Q: What does PBEsol give for silicon (Si)?
A: The unit cell volume (8 atoms) is 160.6 Å³.

Task: estimate the vdW-DF-cx result for LaSbSc (I4/mmm, no. 139).
Answer: unit-cell volume 337.3 Å³ and number of atoms in the cell 12

Task: estimate the MACE-MPA-0 (machine-learned potential) result for STeZn2 (P-4m2, no. 115).
Answer: volume of the unit cell 99.47 Å³, number of atoms in the cell 4 and volume per atom 24.87 Å³

Task: estimate the r²SCAN+U result for BaCrF8Sr2 (P-1, no. 2).
Answer: cell volume V (12 atoms) 197.6 Å³

Q: What does PET-MAD-S 1.6 (machine-learned potential) give for Te (C2/m) (remark: doubtful: it relaxed to a cell whose proportions differ from the given one's by over 8%)?
A: The unit cell volume (6 atoms) is 194.7 Å³.

Task: estimate the r2SCAN result for BiHf2NaO6 (R3, no. 146).
Answer: unit-cell volume (hexagonal axes) 402.3 Å³, number of formula units Z 3 and volume per atom 13.41 Å³

Q: What does PET-MAD-S 1.6 (machine-learned potential) give for In3AlN4 (P-43m)?
A: The cell volume is 112.9 Å³, the number of atoms in the cell is 8 and the volume per atom is 14.11 Å³.

Task: estimate the r2SCAN result for IrMgSb (Pnma, no. 62).
Answer: conventional cell volume (12 atoms) 229.3 Å³